Calculations on Hg3ZnS2Te2 (Pmm2) (+1.2% equibiaxial strain in (001)) with GGA-PBEsol yield a lowest q = 0 optical phonon frequency ν_opt (minus sign if imaginary) of 13.39 cm^-1.